Formula & Symmetry & Method & Remark & Result \\
\hline
NaNO2 & Imm2 & HSE06 & - & unit-cell volume 107.9 Å³; number of atoms in the cell 8 \\
AlGaInN4Sc & Pm, no. 6 & optB88-vdW & - & unit-cell volume 106.1 Å³; number of formula units Z 1; volume per atom 13.27 Å³ \\
NaO6ReSi & P21, no. 4 & r2SCAN & - & unit-cell volume (18 atoms) 312.7 Å³ \\
orthorhombic FeHoO3 & - & PBE & - & unit-cell volume 226.2 Å³; number of atoms in the cell 20 \\
wurtzite AlP & P63mc & PBEsol & - & unit-cell volume (4 atoms) 81.87 Å³ \\
Hf3ZrCN3 & Pmmm & r²SCAN+SOC & - & unit-cell volume 95.36 Å³; number of formula units Z 1; volume per atom 11.92 Å³ \\
LaIr & Cmcm & r2SCAN & - & unit-cell volume 191.9 Å³; number of atoms in the cell 8 \\
AgGa2LaNi & P4/nmm, no. 129 & r2SCAN & - & unit-cell volume (10 atoms) 191.0 Å³ \\
O3RaSc & Pm-3m, no. 221 & r2SCAN & - & unit-cell volume (Z = 1) 75.40 Å³; volume per atom 15.08 Å³ \\
CrCsP2S7 & C2, no. 5 & PBE & - & unit-cell volume (Z = 2) 605.4 Å³ \\
Co6Ni2PtTi3 & C2/m, no. 12 & r2SCAN & doubtful & unit-cell volume (Z = 2) 289.2 Å³ \\
PtCdIn & R-3m & PBE & - & unit-cell volume (hexagonal axes) 405.2 Å³; number of atoms in the cell 18 \\
H2SeO4 & P-4 & r²SCAN+rVV10 & - & unit-cell volume 81.76 Å³; number of formula units Z 1 \\
CsAuI2Cl & I4/mmm & PBE & - & unit-cell volume 823.2 Å³; number of formula units Z 4; volume per atom 41.16 Å³ \\
h-BaO3Ti & - & HSE06 & - & unit-cell volume (30 atoms) 392.4 Å³ \\
Sr3Cr2O5 & Immm & r2SCAN & - & unit-cell volume 285.6 Å³; number of atoms in the cell 20 \\
Ca2ScNbO6 & Fm-3m & r2SCAN & - & unit-cell volume (Z = 4) 515.0 Å³ \\
GaPO4 & C2221 & r2SCAN & - & unit-cell volume (24 atoms) 335.4 Å³ \\
Cu5Sn & R32, no. 155 & PBEsol & - & unit-cell volume (hexagonal axes, Z = 3) 234.9 Å³ \\
CrKLiO4 & I-4, no. 82 & r2SCAN & - & unit-cell volume (Z = 2) 244.5 Å³; volume per atom 17.46 Å³ \\
CsO2Y & R-3m, no. 166 & PET-MAD-S 1.6 (machine-learned potential) & - & unit-cell volume (hexagonal axes) 222.7 Å³; number of atoms in the cell 12 \\
Cd3Hg2STe4 & R3m & r2SCAN & - & unit-cell volume (hexagonal axes, 30 atoms) 998.1 Å³ \\
N3Pa2Zr & P63/mmc, no. 194 & r2SCAN & - & unit-cell volume 169.1 Å³; number of atoms in the cell 12 \\
trigonal Se & - & PBE+D3(BJ) & doubtful: it relaxed to a cell whose proportions differ from the given one's by over 8% & unit-cell volume (3 atoms) 72.61 Å³; volume per atom 24.20 Å³ \\